First-principles data

[PBEsol+SOC] MnN2Se2 (C2/m, no. 12), spins up-up-down (remark: doubtful): ΔE vs. the calculation with initially parallel spins = 0.930 meV per Mn atom
[r²SCAN] Pt3Ge2 (platinum germanide) (Pnma, no. 62), at 300 K: 50% thermal conductivity accumulation frequency = 38 cm-1, 90% thermal conductivity accumulation frequency = 94 cm-1
[r2SCAN+rVV10 shifted to the HSE06 gap] LiTl3S2 (lithium thallium sulfide) (C2/m, no. 12): calculated excess of the optical onset over the energy gap = 0.52 eV, E_onset (direct absorption, α = 10/μm) = 2.37 eV, 589 nm absorption coefficient due to k-conserving transitions = 5.1 per μm, ideal solar cell efficiency for a 0.5 μm thick absorber with direct absorption only = 15.1 %
[r²SCAN] intermetallic BaPd6Al12 (R-3m, no. 166): Fermi-level density of states = 0.25 per eV per atom
[r²SCAN] intermetallic Ti5WZn2 (I4/mmm, no. 139): total DOS at the Fermi energy calculated with SOC = 0.94 per eV per atom, cohesive energy including spin-orbit coupling = 4.33 eV atom⁻¹
[r2SCAN+U] KCdPuBr6 (potassium cadmium plutonium bromide) (P-31c, no. 163): magnetic moment per atom = 0.6 Bohr magnetons per atom
[HSE06] CdS4Y2 thiospinel, (111) facet, a half-occupied layer of Y termination above Cd, from the bulk band edges: E_vac − E_VBM = 5.3 eV
[r²SCAN] intermetallic La2Co3Al9 (C2/c, no. 15): Fermi-level density of states = 0.50 per eV per atom
[r²SCAN] intermetallic Pd5Cu2Zn2 (Cm, no. 8): average interband ε₂ between 800 and 2500 nm = 43
[r²SCAN] SrAg6Si2 (strontium silver silicide) (P4/mmm, no. 123): unscreened free-carrier plasma energy ħω_p = 5.34 eV, minimum principal-axis bare plasma energy ħω_p,min = 5.18 eV, −ε′/ε″ (633 nm) = 0.42, solar absorptance of an opaque sample = 37 %, daylight transmission at 10 nm thickness = 31 %, energy width ΔE of the hyperbolic window = 0.00 eV
[HSE06+SOC] calciotantite (CaO11Ta4), CB electrons: Seebeck coefficient S at T = 900 K and doping concentration 1e+18 cm⁻³ = -789 μV/K, Seebeck coefficient S at T = 900 K and doping concentration 1e+19 cm⁻³ = -591 μV/K, Seebeck coefficient S at T = 900 K and doping concentration 1e+20 cm⁻³ = -393 μV/K, Seebeck coefficient S at T = 900 K and doping concentration 1e+21 cm⁻³ = -202 μV/K
[r2SCAN+rVV10] vertical MoSe2/In2Se3-down heterostructure of monolayers: interlayer binding energy = 14.45 meV/Å^2, vertical distance between the layers = 3.512 Å, interface dipole (ID) = 0.019 eV
[GGA-PBEsol] intermetallic Ba2ZnCuAl6 (R-3m, no. 166): lowest Γ-point phonon frequency excluding acoustic modes (imaginary reported as negative) = -84.61 cm-1
[r2SCAN+rVV10] C6H10Cl2CuN14 (P21/c, no. 14): in-plane electron mass = 4.5 m_0, density of states effective mass for electrons = 9.6 m_0, 300 K effective density of conduction-band states NC = 7.5e+20 cm^-3, gap to the next-higher conduction band in the same spin channel = 0.00 eV, separation between the spin-up and spin-down conduction band minima = 2.02 eV, hole mass = 1.6 m_0
[r²SCAN] TiNiGa (P63/mmc): CIELAB lightness L* = 78, redness (a*) = 0.00, colour coordinate b* = 2, metric chroma C*ab = 2
[r²SCAN] HfZr2O (Pnna): unscreened free-carrier plasma energy ħω_p = 2.88 eV, minimum principal-axis bare plasma energy ħω_p,min = 1.46 eV, lowest plasmon energy = 15.89 eV, solar absorptance of an opaque sample = 47 %, daylight transmission at 10 nm thickness = 23 %, energy width ΔE of the hyperbolic window = 0.01 eV
[PET-MAD-S 1.6 (machine-learned potential)] RaCd2Sb2 (radium cadmium antimonide) (P-3m1, no. 164), at 4 GPa: lowest Γ-point phonon frequency excluding acoustic modes (imaginary reported as negative) = 38.72 cm-1
[r²SCAN] Sr2RhRuO8 (strontium rhodium ruthenium oxide) (P1, no. 1): me* = 3.60 m_0
[r2SCAN+rVV10] Cs2Mo3As3 (cesium molybdenum arsenide) (P-6m2, no. 187): Fermi-level density of states = 0.35 per eV per atom
[MACE-MPA-0 (machine-learned potential)] BrTe2Tl5 (I4/mcm, no. 140), neutral bromine vacancy (V_Br), 32-atom cell, from the pure elements: formation enthalpy = 2.0 eV
[r²SCAN] InNbS2 (P63/mmc): B0 = 56 GPa
[r2SCAN+rVV10] Lu3Au3Bi2Sb2 (lutetium gold bismuth antimonide) (I213, no. 199): density ρ = 12.36 g cm⁻³, energy above the convex hull of competing phases = 77 meV/atom, cohesive energy = 4.30 eV atom⁻¹
[HSE06] ordered Hf0.25Ti0.75Zn (I4/mmm, no. 139): average DOS within approximately ±0.2 eV of the Fermi level = 0.590 states/eV per atom
[r2SCAN+rVV10] La2MgTe4 (lanthanum magnesium telluride) (I-42d, no. 122): principal EFG component Vzz at the Mg site = 1.92 ×10²¹ V/m², ηQ(Mg) = 0.00, magnitude of CQ(Mg) = 9.22 MHz, maximum magnesium nuclear quadrupole resonance (NQR) frequency = 2.77 MHz, principal EFG component Vzz at the La site = 8.18 ×10²¹ V/m², ηQ(La) = 0.58